| Crystal | Space group | Functional | Result |
|---|---|---|---|
| BaCu2O4 | I4_1/a | r2SCAN meta-GGA | constant-volume heat capacity at 50 K 25.9 J/(mol K); constant-volume heat capacity at 100 K 61.6 J/(mol K); constant-volume heat capacity at 200 K 109.9 J/(mol K); constant-volume heat capacity at 298 K 135.8 J/(mol K); constant-volume heat capacity at 600 K 162.4 J/(mol K); constant-volume heat capacity at 1000 K 170.1 J/(mol K) |
| Mg2NbPd8 | C2/m | r2SCAN meta-GGA | hull distance 73 meV atom⁻¹; cohesive energy 4.35 eV/atom; DOS at EF 0.56 per eV per atom; γ_band 14.6 mJ/(mol K²); calculated density 9.76 g/cc |
| CrReO4 | C2/m | r²SCAN+U | constant-volume heat capacity at 50 K 8.4 J/(mol K); constant-volume heat capacity at 100 K 32.4 J/(mol K); constant-volume heat capacity at 200 K 78.0 J/(mol K); constant-volume heat capacity at 298 K 106.2 J/(mol K); constant-volume heat capacity at 600 K 135.6 J/(mol K); constant-volume heat capacity at 1000 K 144.6 J/(mol K) |
| bismuth copper oxytelluride (BiCuOTe) | P4/nmm | r2SCAN meta-GGA | phonon entropy at 50 K 32.0 J/(mol K); phonon entropy at 100 K 71.6 J/(mol K); phonon entropy at 200 K 126.8 J/(mol K); phonon entropy at 298 K 163.2 J/(mol K); phonon entropy at 600 K 230.8 J/(mol K); phonon entropy at 1000 K 281.2 J/(mol K) |